Calculated properties

## Na2Mn(CO3)2 [R-3]
r2SCAN+U results
volume: 10.9 Å³ per atom

## Al10Rh2Ca [Cmcm]
DFT (r2SCAN) results
colour CIELAB (L*): 84
colour CIELAB (a*): -1
colour CIELAB (b*): 0.00
colour CIELAB (C*): 1

## CsGe2I6(110) slab [Fm-3m]
DFT (r2SCAN) results
remark: perhaps lowered by a distortion
surface energy: 0.01 J/m²

## hexagonal Pr2O3
DFT (r2SCAN) results
rms displacement along one axis at 298 K (Pr): 0.073 Å
rms displacement along one axis at 298 K (O): 0.092 Å

## Mg4BaGe2 [P42/mnm]
DFT (r2SCAN) results
field gradient Vzz (Ba): 2.88 ×10²¹ V/m²
field gradient's asymmetry (Ba): 0.92
quadrupole coupling size (Ba): 16.5 MHz
highest NQR line (Ba): 9.31 MHz
field gradient Vzz (Mg): 0.73 ×10²¹ V/m²
field gradient's asymmetry (Mg): 0.46

## K4CdNp3O12 [Im-3m]
r2SCAN+U results
volume: 15.4 Å³ per atom

## W4TaC5 [P63/mmc]
DFT (r2SCAN) results
magnetic moment: 0.00 μB per atom

## LiPd7 [Fm-3m]
PET-MAD-S 1.6 (machine-learned potential) results
lowest optical phonon at the zone centre (negative if imaginary): 78.92 cm⁻¹